DFT results

intermetallic Hf3V8Sn (P3m1, No. 156) by DFT-r2SCAN => magnetic moment 0.00 μ_B/atom
N2 O3 Sc4 (C2/m, No. 12) by DFT-PBEsol => electron effective mass m* 1.16 m₀
intermetallic TaMoNiAl (F-43m, No. 216), -0.75% uniaxial strain along [001] by TPSS => cell volume per atom 14.6 Å3/atom
cubic Na3PSe4 (I-43m, No. 217), electron carriers by HSE06 with spin–orbit coupling => maximum power factor divided by relaxation time at 300 K 2.9 ×10¹⁰ W/(m K² s), maximum power factor divided by relaxation time at 600 K 7.9 ×10¹⁰ W/(m K² s), maximum power factor divided by relaxation time at 900 K 14 ×10¹⁰ W/(m K² s)
Ag1 Cu1 S1 Si1 Te3 Zn1 (P1, No. 1), -1.6% biaxial strain in the (001) plane by DFT-HSE06 => lowest ω_opt(Γ) (< 0 if imaginary) 46.52 cm⁻¹
rhombohedral LaAlO3(11-20) with an IrSi(101) overlayer by r2SCAN+rVV10 => minimum atom–atom distance between film and substrate 1.69 Å, interface dipole potential step ΔV 1.74 eV
tantalum ruthenium nitride TaRuN2 (P321, No. 150) by DFT-r2SCAN => cell volume per atom 11.1 Å3/atom
lanthanum gallium silicide La2Ga3Si (Pmm2, No. 25) by DFT-r2SCAN => CIE 1976 lightness 73, a* coordinate in CIELAB color space 6, b* (CIELAB color) 3, C*ab 7